formula & symmetry & system & method & remark & formation energy (EF = Eg/2) [eV] \\
\hline
SrBi6O4(PO4)4 & P-1 & Bi vacancy, Wyckoff 2i, x = 0.33, y = 0.13, z = 0.51, growth conditions giving the defect its lowest formation energy & r2SCAN with HSE06 band edges & further charges may be stable & 1.41 \\
ordered BeGeAs0.5P1.5 & C2 & As vacancy, growth conditions most conducive to defect formation & r2SCAN with HSE06 band edges & - & 1.93 \\
FeSi4P4 & P1 & N substituting for P, 1a site (0.76, 0.64, 0.56), most favorable growth conditions for the defect & r2SCAN with HSE06 band edges & - & 2.01 \\
Sr6ZrO8 & Fm-3m & Al substituting for Zr, growth conditions most conducive to defect formation & r2SCAN with HSE06 band edges & further charges may be stable & 1.49 \\
YOF & P2_1/c & H interstitial, growth conditions most conducive to defect formation & r2SCAN with HSE06 band edges & - & 1.62 \\
orthorhombic Sr2Si & - & N substituting for Si, growth conditions most conducive to defect formation & r2SCAN with HSE06 band edges & - & 0.99 \\
Sc2In4O9 & P-3c1 & N substituting for O, 12g position, fractional coordinates 0.04, 0.36, 0.92, growth environment where the defect forms most readily & r2SCAN with HSE06 band edges & further charges may be stable & 3.05 \\
Sr2Zr3O8 & C2/m & N substituting for O, Wyckoff 4i, x = 0.1, y = 0, z = 0.41, growth conditions giving the defect its lowest formation energy & r2SCAN with HSE06 band edges & further charges may be stable & 1.52 \\
ordered In0.75Al0.25N & Cm & Si substituting for Al, equilibrated with the crystal's decomposition phases & r2SCAN with HSE06 band edges & further charges may be stable & -0.51 \\
ordered Mg0.5Hg0.25Cd0.25Se & I-42m & Se vacancy, growth conditions most conducive to defect formation & r2SCAN+rVV10 with HSE06 band edges & further charges may be stable & 2.07 \\
Aurivillius-phase SrBi2Nb2O9 & Cmc2_1 & H interstitial, growth conditions most conducive to defect formation & r2SCAN with HSE06 band edges & - & -0.25 \\
TbTaO4 & C2/c & Ti on Ta's site, in the growth that favours it most & r2SCAN with HSE06 band edges & further charges may be stable & -0.19 \\
Sr2ZnMoO6 & I4/m & Zn vacancy, in the growth that favours it most & r2SCAN with HSE06 band edges & further charges may be stable & 2.07 \\
Ba2MgBiSb & Cmc2_1 & Li substituting for Mg, growth conditions most conducive to defect formation & r2SCAN+rVV10 with HSE06 band edges & - & 0.31 \\
argyrodite Cu8SiSe6 & Pmn2_1 & P substituting for Si, growth conditions most conducive to defect formation & r2SCAN with HSE06 band edges & By its imaginary polar vibration the perfect crystal would distort at 0 K, and these numbers are for the undistorted form & 0.94 \\
ordered Mg0.5Cd0.5SnAs2 & I-4 & Mg-on-Sn antisite defect, 2b site (0, 0, 0.5), under growth conditions most favorable to the defect & r2SCAN+rVV10 with HSE06 band edges & further charges may be stable & 1.55 \\
LiTiF5 & C2/c & F vacancy, Wyckoff position 8f (0.03, 0.26, 0.46), at the chemical potential limit most favorable to the defect & r2SCAN with HSE06 band edges & further charges may be stable; Its formation energy is below zero at every Fermi level, so either the crystal takes up this defect in bulk, or a competing phase that would limit it isn't listed & -0.88 \\
CaO2 & C2/c & Cl substituting for O, equilibrated with the crystal's decomposition phases & r2SCAN with HSE06 band edges & - & 2.15 \\
ordered Hg0.25Cd0.75Se & Pmn2_1 & N substituting for Se, 2a site (0, 0.83, 0.13), most favorable growth conditions for the defect & r2SCAN+rVV10 with HSE06 band edges & - & 3.93 \\
InVO4-V & - & H interstitial, growth conditions most conducive to defect formation & r2SCAN with HSE06 band edges & - & -0.59 \\
CdSnF6 & R-3 & Cd vacancy, growth conditions most conducive to defect formation & r2SCAN with HSE06 band edges & further charges may be stable & 1.93 \\
MgGa2GeN4 & I-42m & Ge vacancy, growth conditions most conducive to defect formation & r2SCAN with HSE06 band edges & further charges may be stable & 7.65 \\
YCuSe2 & C2/m & F substituting for Se, Wyckoff 4i, x = 0.38, y = 0, z = 0.71, growth conditions giving the defect its lowest formation energy & r2SCAN with HSE06 band edges & - & 1.66 \\
TiFeRuSi & F-43m & Al substituting for Si, growth conditions most conducive to defect formation & r2SCAN with HSE06 band edges & - & -0.46 \\